crystal, symmetry, functional, r2SCAN-calculated gap including spin-orbit effects [eV]
LuKGeS3, P21/m, r2SCAN + spin-orbit coupling, 1.39